Crystal	Space group	Method	Result
wolframite-type InVO4	-	r²SCAN+rVV10	volume of the unit cell 130.5 Å³; number of formula units Z 2; volume per atom 10.88 Å³
Na2AuBi	Cmcm	r²SCAN+rVV10	volume of the unit cell 416.2 Å³; number of atoms in the cell 16
Ce2Mg14Hg3	R-3m	GGA-PBE	volume of the unit cell (hexagonal axes) 1333 Å³; number of formula units Z 3; volume per atom 23.39 Å³
SnPb4Se4Te	R3m	optB86b-vdW	volume of the unit cell (hexagonal axes, 30 atoms) 890.4 Å³